Calculated properties

* chalcopyrite CdSnAs2 in I-42d: HSE06 hybrid DFT volume of the unit cell 452.3 Å³, number of formula units Z 4
* perovskite NaOsO3: SCAN unit cell volume (20 atoms) 213.2 Å³
* Nd2NiO4 in I4/mmm: SevenNet-0 (machine-learned potential) volume of the unit cell (Z = 2) 192.6 Å³, volume per atom 13.76 Å³
* AlAgCu4 in F-43m: r2SCAN-L unit cell volume (Z = 4) 323.9 Å³, volume per atom 13.50 Å³
* Ba2NiTaO6 in R-3m: r2SCAN meta-GGA volume of the unit cell (hexagonal axes, Z = 6) 834.6 Å³
* antifluorite Mg2Si: r2SCAN meta-GGA cell volume (12 atoms) 253.4 Å³
* La2Ir3GaSi4 in P-4m2: r2SCAN meta-GGA cell volume 180.0 Å³, number of atoms in the cell 10
* Ti3Re2Tl in P4/mmm: r2SCAN meta-GGA cell volume 99.12 Å³, number of atoms in the cell 6
* MnRhNi6 in Fmmm: DFT (PBEsol) unit-cell volume (32 atoms) 355.2 Å³, volume per atom 11.10 Å³
* rock-salt BP: optB88-vdW unit cell volume (Z = 4) 82.85 Å³
* Y3Ru in Pnma: r2SCAN meta-GGA unit-cell volume (16 atoms) 429.8 Å³
* PrCo2Sn9 in P6/mmm: DFT (PBE) volume of the conventional unit cell (Z = 1) 299.2 Å³